Simulation summary

La3AgGeTe7 (space group P63, hexagonal) by r2SCAN+rVV10 => cell volume (Z = 2) 761.3 Å³
AcTh2O4N (space group R3m, rhombohedral) by r2SCAN => unit cell volume (hexagonal axes, 24 atoms) 390.2 Å³
KVO2 (space group C2/m, monoclinic) by PET-OMat-S (machine-learned potential) => unit cell volume 104.1 Å³, number of atoms in the cell 8
BaNdGaO4 (space group P212121, orthorhombic) by HSE06 => conventional cell volume 414.1 Å³, number of atoms in the cell 28
LuVAsO (space group Pmma, orthorhombic) by PBEsol => unit-cell volume 137.6 Å³, number of formula units Z 2, volume per atom 17.20 Å³
Mn2Mo3O8 (space group P63mc, hexagonal) by optB86b-vdW => unit cell volume 294.8 Å³, number of atoms in the cell 26
RbNaCu2O4 (space group Pmmn, orthorhombic) by r2SCAN+rVV10 => volume of the unit cell (16 atoms) 245.8 Å³, volume per atom 15.36 Å³
NiPtPd4Tl2 (space group Cmmm, orthorhombic) by PBEsol => unit cell volume (Z = 2) 252.1 Å³
YFe2 (space group Fd-3m, cubic) by r2SCAN (remark: doubtful) => unit cell volume 396.8 Å³, number of atoms in the cell 24
Ni3O4 (space group Cmmm, orthorhombic) by r2SCAN+U+rVV10 => volume of the conventional unit cell (14 atoms) 137.2 Å³
CsCl-type AuMg by SCAN => unit cell volume (Z = 1) 33.65 Å³, volume per atom 16.83 Å³
RhCo (space group R-3m) by r2SCAN => conventional cell volume (hexagonal axes) 75.41 Å³, number of atoms in the cell 6
CdHgS2 (space group P-4m2, tetragonal) by PET-MAD-S 1.6 (machine-learned potential) => unit cell volume (4 atoms) 103.1 Å³, volume per atom 25.78 Å³
Ga4SiTe4 (space group I-4, tetragonal) by r2SCAN => unit cell volume (Z = 2) 522.7 Å³
Ni5PtO8 (space group P4332, cubic) by r2SCAN => unit cell volume 566.7 Å³, number of atoms in the cell 56, volume per atom 10.12 Å³
Ni2Ge3O8 (space group C2/m, monoclinic) by PBEsol => unit-cell volume 263.3 Å³, number of atoms in the cell 26
CaZnO2 (space group P-4m2) by LDA => volume of the unit cell 48.64 Å³, number of formula units Z 1
Z-phase NbCrN by r2SCAN+SOC => conventional cell volume (6 atoms) 66.61 Å³
Ti4AlGeN2 (space group P-6m2, hexagonal) by r2SCAN => volume of the unit cell (8 atoms) 103.1 Å³
Sc3Pd2Cu (space group P4/mmm, tetragonal) by r2SCAN => conventional cell volume 105.9 Å³, number of atoms in the cell 6, volume per atom 17.66 Å³
Sb2Se3 (space group Pnma, orthorhombic) by PBE+D3(BJ) => unit cell volume 527.3 Å³, number of formula units Z 4
ZnInAl3 (space group Cm, monoclinic) by r2SCAN => unit cell volume (10 atoms) 192.2 Å³
Sc2Rh5B2Te (space group P4/mbm, tetragonal) by PBEsol => volume of the unit cell (Z = 2) 275.2 Å³, volume per atom 13.76 Å³
TaNb4Fe4As4 (space group I4/m, tetragonal) by r2SCAN => unit cell volume (Z = 2) 387.4 Å³, volume per atom 14.90 Å³
GdNi4B4 (space group P42/nmc, tetragonal) by PBE+U => conventional cell volume (18 atoms) 181.1 Å³
HfTi3O8 (space group C2/m, monoclinic) by r2SCAN => unit-cell volume 262.2 Å³, number of formula units Z 2
Si3Ge (space group C2, monoclinic) by r2SCAN => conventional cell volume 454.0 Å³, number of formula units Z 6
LaNiGe3 (space group I4mm, tetragonal) by r2SCAN => volume of the unit cell 188.0 Å³, number of atoms in the cell 10
In2Ga3As4Sb (space group I-4m2, tetragonal) by PBEsol => volume of the unit cell (20 atoms) 519.5 Å³
AuIn2 (space group R-3m, rhombohedral) by HSE06 => cell volume (hexagonal axes) 216.5 Å³, number of formula units Z 3
Ru3Rh (space group C2/m, monoclinic) by r2SCAN => cell volume (Z = 12) 649.9 Å³
UCu2Ge2 (space group I4/mmm, tetragonal) by r2SCAN => unit cell volume 170.5 Å³, number of atoms in the cell 10, volume per atom 17.05 Å³